First-principles data

disodium diselenide [P6_3/mmc, hexagonal] by r2SCAN + spin-orbit coupling (remark: The undoped crystal's own electrons and holes change the coefficient by 10 μV/K or more up to 10¹⁸ per cm³ at 600 K and up to 10¹⁹ at 900 K, and the second set's often at heavier doping and lower temperature too. Those values, of which some even have their sign reversed, hang on the gap, and on giving electrons and holes the same relaxation time. r2SCAN usually makes a gap too narrow. HSE06 gives these bands a gap of 1.27 eV) -> undoped Seebeck coefficient (a, 600 K) -376 μV/K, undoped Seebeck coefficient (a, 900 K) -268 μV/K, undoped Seebeck coefficient (c, 600 K) -337 μV/K